| Formula | Symmetry | System | Theory | Grain-interior phonon thermal conductivity parallel to a at 100 nm grain size [W/m·K] | b-axis lattice thermal conductivity of a single 100 nm grain [W/m·K] | κL ∥ c (within one 100 nm grain) [W/m·K] |
|---|---|---|---|---|---|---|
| Ca2AlTaO6 | P2_1/c, no. 14 | 600 K | r²SCAN | 3.1 | 2.9 | 3.0 |